[r2SCAN, harmonic] Na7Sr8Mg9 in P-3m1: edge wavenumber ratio ν_high/ν_low for the first gap in the r2SCAN lattice vibration spectrum (1 in the absence of a gap) = 1, r2SCAN zero-point vibrational energy = 21.2 meV atom⁻¹, phonon entropy at 298 K calculated with r2SCAN = 1015 J/(mol K)
[r²SCAN] Li5TaO5 in C2/m, #12: vib. entropy (50 K) = 7 J/(mol K), vib. entropy (100 K) = 31 J/(mol K), vib. entropy (200 K) = 103 J/(mol K), vib. entropy (298 K) = 175 J/(mol K), vib. entropy (600 K) = 337 J/(mol K), vib. entropy (1000 K) = 470 J/(mol K)